Calculated properties

Task: estimate the r²SCAN+rVV10 shifted to the HSE06 gap result for RaPb<sub>2</sub>(CO<sub>3</sub>)<sub>2</sub>F<sub>2</sub> [R-3m, no. 166].
Answer: RI at 589 nm (polarization ⊥ c) 2.01 and refractive index n in the crystallographic c direction at λ = 589 nm 1.82

Task: estimate the r2SCAN result for the Ca-Au-In-Al compound Ca<sub>2</sub>Au<sub>4</sub>InAl<sub>3</sub> [P-4m2, no. 115].
Answer: average QTAIM atomic volume of Ca 14.6 Å^3, average QTAIM atomic volume of Au 32.4 Å^3, average QTAIM atomic volume of In 21.2 Å^3 and average QTAIM atomic volume of Al 10.1 Å^3

Q: What does r2SCAN give for the Sc-Nb-Co compound Sc<sub>5</sub>NbCo<sub>6</sub> [Immm, no. 71]?
A: The ΔE<sub>f</sub> is -0.29 eV per atom.

Task: estimate the r²SCAN+rVV10 with HSE06 band edges result for rhombohedral Ga<sub>2</sub>O<sub>3</sub> (01-12) on an orthorhombic FeP<sub>2</sub> (010) substrate.
Answer: VBO (Ga<sub>2</sub>O<sub>3</sub> relative to FeP<sub>2</sub>) -2.04 eV and CBO (Ga<sub>2</sub>O<sub>3</sub> relative to FeP<sub>2</sub>) 0.98 eV

Q: What does LDA give for Ga<sub>2</sub>AlPSb<sub>2</sub> [I-4m2, no. 119]?
A: The lowest zone-center optical phonon frequency (negative if imaginary) is 61.51 cm^-1.

Task: estimate the LDA result for Cs2NaInBr2Cl4 [I4/mmm].
Answer: average volume per atom 28.9 Å³/atom

Q: What does PBEsol give for Ga3PAsSb [P3m1] (-2% uniaxial strain along [0001])?
A: The energy relative to the unstrained structure is 3.828 meV atom⁻¹ and the stress along the uniaxial loading direction (positive for tension) is -2.475 GPa.

Q: What does r2SCAN give for BaZrO3 [Imma]?
A: The mean net atomic charge of Ba from Bader analysis is 1.58 e, the mean net atomic charge of Zr from Bader analysis is 2.64 e and the mean net atomic charge of O from Bader analysis is -1.41 e.